scheelite-type HfGeO4 | DD-RSH-CAM with spin-orbit coupling | theoretical energy band gap: 7.49 eV
La2Mn2O7 [Fd-3m] | r2SCAN+SOC | Mn orbital magnetic moment (spin quantization axis along a): -0.018 μB
UH2Cl2 [R-3m] | r2SCAN+rVV10 | modulus of the U atomic spin moment with SO coupling: 1.49 μB | net μ_spin (SOC): 1.91 μB per formula unit
MgPb2SnTeS3 [Pm] | LDA (VWN) (remark: doubtful: it includes the strain energy of another functional's geometry) | enthalpy of mixing ΔH_mix from the P2/m end members MgPb2SnTe4 and MgPb2SnS4: 33.69 meV per atom